- monoclinic GaAlSSe2 (Cc): PBE0-1/3 volume 24.2 Å³ per atom